Compound & Symmetry & Functional & Result \\
\hline
Ge1 Si2 & Cm & Tersoff (force field) & unit cell volume 551.2 Å³; number of formula units Z 8; volume per atom 22.97 Å³ \\
Fe2 Ni1 & Cmmm & PBE & unit cell volume (Z = 4) 137.8 Å³ \\
PbMg2SSe2 & P-3m1 & r2SCAN+rVV10 & unit cell volume 132.7 Å³; number of atoms in the cell 6 \\
S2 Te2 V1 Zr1 & P$\bar{6}$m2 & optB88-vdW & unit cell volume 138.6 Å³; number of atoms in the cell 6 \\
Os1 P1 Zr1 & Pnma & PBE & unit cell volume (Z = 4) 186.4 Å³; volume per atom 15.53 Å³ \\
Br1 I1 O1 Sc2 & C2/m & rev-vdW-DF2 & unit cell volume 468.9 Å³; number of atoms in the cell 20 \\
B2 Co1 Fe2 & P4/mbm & r2SCAN & unit cell volume 86.70 Å³; number of atoms in the cell 10 \\
Ba2GeO4 & I4/mmm & PET-OMAD-S (machine-learned potential) & unit cell volume (14 atoms) 205.9 Å³; volume per atom 14.71 Å³ \\
As4 P12 Si9 Te4 Zn10 & I$\bar{4}$ & r2SCANh & unit cell volume 1635 Å³; number of atoms in the cell 78 \\
Mg1 O4 Sc2 & Fd$\bar{3}$m & r2SCAN & unit cell volume 668.6 Å³; number of atoms in the cell 56 \\
Hf8 Pd1 Ru3 & P4/mmm & PET-OMat-S (machine-learned potential) & unit cell volume 226.1 Å³; number of atoms in the cell 12 \\
CoNiCu & P-3m1 & PBEsol & unit cell volume 63.96 Å³; number of atoms in the cell 6; volume per atom 10.66 Å³ \\
ScSiSe3 & R-3 & rev-vdW-DF2 & unit cell volume (hexagonal axes) 728.0 Å³; number of atoms in the cell 30 \\
Ni6 Ta1 Tl1 & P4/mmm & PBEsol & unit cell volume (8 atoms) 99.10 Å³ \\
Al3 Ge1 P2 & I$\bar{4}$m2 & r2SCAN & unit cell volume 258.5 Å³; number of atoms in the cell 12; volume per atom 21.54 Å³ \\
Ba1 O6 Pd1 Sb1 & P312 & rev-vdW-DF2 & unit cell volume (Z = 1) 140.1 Å³; volume per atom 15.56 Å³ \\
γ-GaSe & - & SevenNet-0+D3(BJ) (machine-learned potential) & unit cell volume (hexagonal axes) 297.6 Å³; number of atoms in the cell 12 \\
Sr5V3O12I & P63/m & r2SCAN & unit cell volume 700.6 Å³; number of formula units Z 2 \\
ZrTiNi2Si2 & R3m & SevenNet-0+D3(BJ) (machine-learned potential) & unit cell volume (hexagonal axes, 18 atoms) 273.0 Å³; volume per atom 15.17 Å³ \\
C2 Cu1 N3 & Cmcm & r2SCAN+D3(BJ) & unit cell volume 308.1 Å³; number of formula units Z 4 \\
B2 Ir2 Y1 & Fddd & r2SCAN & unit cell volume (40 atoms) 582.5 Å³ \\
face-centered cubic Co & - & r2SCAN & unit cell volume (4 atoms) 43.38 Å³ \\
Co3 Ge1 Si1 & Cm & MACE-MPA-0 (machine-learned potential) & unit cell volume 122.5 Å³; number of formula units Z 2 \\
Ag1 Au1 In2 Te4 & I$\bar{4}$2m & PBEsol & unit cell volume 524.8 Å³; number of atoms in the cell 16; volume per atom 32.80 Å³ \\